DFT results

DFT-r2SCAN gives CdHgZn2S4 [R3m] a unit-cell volume (hexagonal axes) of 540.1 Å³ and a number of atoms in the cell of 24.
PBE+D3(BJ)-ATM predicts that TiSiO4 [P21/c] has a unit cell volume of 109.7 Å³ and a number of formula units Z of 2.
DFT-PBE predicts that ZrSnGeSiO8 [I-4] has a volume of the conventional unit cell (24 atoms) of 255.7 Å³.
SevenNet-0 (machine-learned potential) gives BaMgAu2Sn [I-4m2] a volume of the conventional unit cell of 264.0 Å³ and a number of atoms in the cell of 10.
DFT-PBEsol predicts that HgPb2ZnTe4 [C2/m] has a volume of the conventional unit cell of 460.6 Å³ and a number of atoms in the cell of 16.
r2SCAN+rVV10 predicts that Cs2Nb3O5Cl7 [C2/c] has a conventional cell volume (Z = 4) of 1593 Å³.
DFT-r2SCAN gives Na3N [Pm-3m] a unit-cell volume (Z = 1) of 104.4 Å³.
DFT-r2SCAN predicts that MgScGa [Pnma] has a cell volume V of 240.1 Å³ and a number of formula units Z of 4.
r2SCAN+rVV10 predicts that yttrium chloride [R-3c] has a unit-cell volume (hexagonal axes, Z = 6) of 657.8 Å³ and a volume per atom of 27.41 Å³.
DFT-r2SCAN predicts that Ca2Cu5N3 [Amm2] has a unit cell volume (Z = 16) of 2096 Å³ and a volume per atom of 13.10 Å³.
DFT-r2SCAN gives NaCuZrSe2S [Cmcm] a unit cell volume of 505.7 Å³ and a number of atoms in the cell of 24.
DFT-r2SCAN predicts that Pb2ScPaO6 [C2/m] has a volume of the conventional unit cell (20 atoms) of 298.0 Å³.